First-principles data

r2SCAN run on Sm2SiO4Te (Pbcm) finished: constant-volume heat capacity (Cv, 50 K) = 37.6 J/(mol K), constant-volume heat capacity (Cv, 100 K) = 80.0 J/(mol K), constant-volume heat capacity (Cv, 200 K) = 128.0 J/(mol K), constant-volume heat capacity (Cv, 298 K) = 152.8 J/(mol K), constant-volume heat capacity (Cv, 600 K) = 183.2 J/(mol K), constant-volume heat capacity (Cv, 1000 K) = 192.8 J/(mol K)